DFT results

formula, symmetry, method, remark, result
VCu3Se2S2, Cmm2, r2SCAN, -, modulus of rigidity 26.0 GPa; E-modulus 64.9 GPa; Poisson ratio 0.25; mass per unit volume 4.68 g/cc; K 43.4 GPa; elastic anisotropy (universal index) 0.31
crystalline ScZrN2 on amorphous HfO2 with 2 O/nm² between them, -, r²SCAN with HSE06 band edges, a learned potential made the glass; doubtful, Schottky barrier Φ_p 3.766 eV